compound, symmetry, method, remark, Pugh's ratio B/G, longitudinal speed of sound [km/s], speed of sound (transverse waves) [km/s], average sound velocity [km/s], θD [K], theoretical minimum κL [W m⁻¹ K⁻¹]
MgHfPtGa, "F-43m, no. 216", r²SCAN, "metallic, and in good metals electrons carry most of the heat", 3.57, 4.02, 1.82, 2.05, 236, 0.64